Computed values

Formula & Space group & Functional & Plasma frequency [eV] & Rms Fermi velocity [×10⁵ m/s] & Resistivity times mean free path [×10⁻¹⁶ Ω m²] & Lowest plasma frequency [eV] & Highest plasma frequency [eV] & Resistivity times mean free path along best axis [×10⁻¹⁶ Ω m²] \\
\hline
Y5SnGe2 & I4/mcm & r2SCAN & 1.59 & 2.09 & 45.6 & 1.56 & 1.66 & 42.5 \\
orthorhombic Ac$_2$Al$_2$Ge & #63 & r2SCAN & 2.55 & 4.10 & 32.4 & 0.93 & 3.59 & 16.4 \\
monoclinic La$_6$BiAs$_2$S$_3$ & #12 & r2SCAN+rVV10 & 3.22 & 5.31 & 26.5 & 2.90 & 3.63 & 22.0 \\
monoclinic Rb$_4$PuO$_4$ & #12 & r2SCAN+rVV10 & 1.37 & 4.65 & 123 & 0.03 & 2.19 & 48.4 \\
tetragonal Pd$_2$AgZn$_3$ & #123 & r2SCAN & 7.37 & 10.5 & 10.1 & 6.90 & 8.23 & 9.04 \\
Sc5Ga2As2 & Cmce & r2SCAN & 1.40 & 1.68 & 47.1 & 1.21 & 1.51 & 39.8 \\
trigonal YScCu$_2$Si$_2$ & #164 & r2SCAN & 3.15 & 4.40 & 24.4 & 2.19 & 3.53 & 19.9 \\
orthorhombic ordered LaMg$_{0.25}$Zn$_{0.75}$ & #47 & r2SCAN & 3.63 & 3.64 & 15.7 & 3.44 & 3.83 & 14.1 \\